First-principles data

La2Rh4CuGa3 [P-4m2] by r²SCAN → unit cell volume 185.1 Å³, number of atoms in the cell 10
C₁₆H₁₀ZnN₄O₂ [P-1] by HSE06+D3 → unit cell volume (Z = 1) 330.6 Å³
YTaBr₃Cl₅ [P1] by LDA → unit cell volume 273.2 Å³, number of formula units Z 1
Sn₃GeO₈ [Immm] by PET-MAD-S 1.6 (machine-learned potential) → unit cell volume 273.4 Å³, number of formula units Z 2
calcite calcium carbonate by optB86b-vdW → unit cell volume (hexagonal axes) 367.2 Å³, number of formula units Z 6, volume per atom 12.24 Å³
Hf₂ZrV₂Se₁₀ [R3m] by PBEsol → unit cell volume (hexagonal axes) 948.9 Å³, number of formula units Z 3
TiSiCSn [R3m] by PET-OMat-S (machine-learned potential) → unit cell volume (hexagonal axes, 12 atoms) 215.4 Å³
MgNbO3F [C2/m] by r²SCAN → unit cell volume (Z = 4) 316.1 Å³
Al7P5Sb2 [R3m] by r²SCAN → unit cell volume (hexagonal axes, Z = 3) 960.3 Å³
La3YAg4Te8 [P1] by MACE-MPA-0+D3(BJ) (machine-learned potential) → unit cell volume 489.1 Å³, number of formula units Z 1, volume per atom 30.57 Å³
CsCl-type thallium monobromide by PBEsol → unit cell volume (Z = 1) 59.98 Å³
CsBe₆Si₉P₁₅ [Cmcm] by r2SCAN+rVV10 → unit cell volume 2262 Å³, number of formula units Z 4